Calculated properties

[r²SCAN] Gd₅Ga₃ in No. 130: unscreened plasma energy of free electrons = 0.98 eV, least unscreened plasma energy over polarisations = 0.64 eV, lowest plasmon = 13.25 eV, plasmonic quality −ε1/ε2 at 633 nm = 0.16, sunlight absorbed by an opaque piece = 46 %, daylight through a 10 nm film = 33 %
[r²SCAN] La₂IrPt in No. 11: unscreened plasma energy of free electrons = 4.50 eV, least unscreened plasma energy over polarisations = 4.07 eV, lowest plasmon = 11.96 eV, sunlight absorbed by an opaque piece = 46 %, daylight through a 10 nm film = 17 %, width of hyperbolic range = 0.00 eV
[r²SCAN+rVV10] K₂AgCl₃F in No. 71: unscreened plasma energy of free electrons = 1.91 eV, least unscreened plasma energy over polarisations = 0.37 eV, lowest plasmon = 2.14 eV, width of clear window above plasmon = 3.77 eV, sunlight absorbed by an opaque piece = 66 %, daylight through a 10 nm film = 89 %
[r²SCAN] Pt12AgGa3 in P4/mmm: unscreened plasma energy of free electrons = 4.24 eV, least unscreened plasma energy over polarisations = 3.46 eV, lowest plasmon = 21.68 eV, plasmonic quality −ε1/ε2 at 633 nm = 0.09, sunlight absorbed by an opaque piece = 36 %, daylight through a 10 nm film = 15 %
[r²SCAN] ScSn₂ in No. 65: unscreened plasma energy of free electrons = 4.52 eV, least unscreened plasma energy over polarisations = 4.06 eV, lowest plasmon = 14.28 eV, plasmonic quality −ε1/ε2 at 633 nm = 0.07, sunlight absorbed by an opaque piece = 37 %, daylight through a 10 nm film = 17 %
[r²SCAN] MnRuRhSi in F-43m: unscreened plasma energy of free electrons = 3.08 eV, lowest plasmon = 19.92 eV, sunlight absorbed by an opaque piece = 48 %, daylight through a 10 nm film = 24 %, mean interband ε2 from 800 to 2500 nm = 25
[r²SCAN] YPtSi in No. 62: unscreened plasma energy of free electrons = 4.15 eV, least unscreened plasma energy over polarisations = 3.47 eV, lowest plasmon = 16.38 eV, sunlight absorbed by an opaque piece = 49 %, daylight through a 10 nm film = 35 %, width of hyperbolic range = 0.00 eV
[r²SCAN] Pd₂Au₃ in No. 63: unscreened plasma energy of free electrons = 5.17 eV, least unscreened plasma energy over polarisations = 4.94 eV, plasmonic quality −ε1/ε2 at 633 nm = 0.37, sunlight absorbed by an opaque piece = 36 %, daylight through a 10 nm film = 27 %, width of hyperbolic range = 0.00 eV
[r²SCAN] ZrCuAu2 in Pmmn: unscreened plasma energy of free electrons = 4.66 eV, least unscreened plasma energy over polarisations = 3.78 eV, lowest plasmon = 12.10 eV, sunlight absorbed by an opaque piece = 42 %, daylight through a 10 nm film = 26 %, width of hyperbolic range = 0.00 eV
[r²SCAN] Nb₂Ni₉Au in No. 123: unscreened plasma energy of free electrons = 2.74 eV, least unscreened plasma energy over polarisations = 1.73 eV, lowest plasmon = 14.74 eV, plasmonic quality −ε1/ε2 at 633 nm = 0.12, sunlight absorbed by an opaque piece = 34 %, daylight through a 10 nm film = 12 %
[r²SCAN] TiCr2B4 in Immm: unscreened plasma energy of free electrons = 2.90 eV, lowest plasmon = 10.19 eV, plasmonic quality −ε1/ε2 at 633 nm = 0.03, sunlight absorbed by an opaque piece = 43 %, daylight through a 10 nm film = 26 %, mean interband ε2 from 800 to 2500 nm = 42
[r²SCAN] Cu₃FeS₄ in No. 215: unscreened plasma energy of free electrons = 1.57 eV, lowest plasmon = 19.28 eV, sunlight absorbed by an opaque piece = 68 %, daylight through a 10 nm film = 57 %, mean interband ε2 from 800 to 2500 nm = 7.0
[r²SCAN] ScTaGe in P4/nmm: unscreened plasma energy of free electrons = 3.73 eV, least unscreened plasma energy over polarisations = 2.42 eV, lowest plasmon = 17.82 eV, sunlight absorbed by an opaque piece = 48 %, daylight through a 10 nm film = 23 %, width of hyperbolic range = 0.00 eV
[r²SCAN] Mg5Rh6P in Immm: unscreened plasma energy of free electrons = 4.57 eV, least unscreened plasma energy over polarisations = 4.04 eV, lowest plasmon = 17.48 eV, plasmonic quality −ε1/ε2 at 633 nm = 0.29, sunlight absorbed by an opaque piece = 40 %, daylight through a 10 nm film = 28 %
[r²SCAN] YAgZn₁₇ in No. 160: unscreened plasma energy of free electrons = 3.94 eV, least unscreened plasma energy over polarisations = 3.70 eV, lowest plasmon = 12.05 eV, plasmonic quality −ε1/ε2 at 633 nm = 0.36, sunlight absorbed by an opaque piece = 27 %, daylight through a 10 nm film = 12 %
[r²SCAN+rVV10] La₂AsBr₂ in No. 164: unscreened plasma energy of free electrons = 2.84 eV, least unscreened plasma energy over polarisations = 0.53 eV, lowest plasmon = 1.33 eV, interband onset = 1.52 eV, width of clear window above plasmon = 0.19 eV, sunlight absorbed by an opaque piece = 70 %